First-principles data

| Compound | Space group | Method | Remark | Magnetic moment [μB/formula unit] |
|---|---|---|---|---|
| Fe3Pd3Pt2Ni2 intermetallic | Pm | GGA-PBEsol | another spin order may be lower | 11.74 |
| tungsten rhenium carbide (W5Re2C7) | Amm2 | r²SCAN | - | 0.00 |
| RhPtAl2 intermetallic | P2_1 | r²SCAN | - | 0.00 |
| MnCoNi2 intermetallic | Pmmm | GGA-PBEsol | not the ground state; doubtful | 2.57 |
| Li2MnCl4 | I-4 | HSE06 | another spin order may be lower | 5.00 |
| Ti2Cr2AlC3 MAX phase | - | GGA-PBEsol | - | 0.00 |
| Tl2TaOF5 | Cm | r2SCAN+rVV10 | - | 0.00 |
| Mn3Co3Ni4 | P4mm | WC | another spin order may be lower | 11.17 |
| BaLa2ZnS5 | I4/mcm | r²SCAN | - | 0.00 |
| tin rhenium selenide (SnReSe4) | P2/m | LDA (VWN) | - | 0.00 |
| zirconium vanadium chromium germanide (Zr2VCrGe2) | Immm | r2SCAN+SOC | doubtful; another spin order may be lower | 0.62 |
| magnesium tantalum oxide (MgTa2O4) | Pnnm | r²SCAN | - | 0.00 |
| PdHfO4 | Imma | r²SCAN | - | 0.00 |
| magnesium hafnium boride (Mg2HfB6) | R-3m | r²SCAN | - | 0.00 |
| sodium lithium vanadium fluoride (NaLiVF6) | P312 | r2SCAN+SOC | another spin order may be lower | 1.00 |
| lead ruthenium oxide (PbRuO3) | Pm-3m | r²SCAN | another spin order may be lower | 2.15 |
| lithium magnesium gallium telluride (LiMg2GaTe4) | Pc | r2SCAN+rVV10 | - | 0.00 |
| hexagonal iron selenide | P6_3/mmc | GGA-PBEsol | other calculations of this phase find no net moment | 2.32 |
| Cs2PbTe4 | Pnma | r2SCAN+rVV10 | - | 0.00 |
| Co3Pd2Fe3 intermetallic | P3m1 | HSE06 | another spin order may be lower | 15.53 |
| actinium aluminum americium oxide (AcAl2AmO6) | P4_2/ncm | r²SCAN | - | 6.0 |
| Ca2SmNi2 | C2/m | GGA-PBEsol | 4f moments left out | 0.00 |
| BaCa4Te5 | C2/m | r2SCAN+rVV10 | - | 0.00 |
| BaAg2VS4 | I222 | BLYP | - | 1.00 |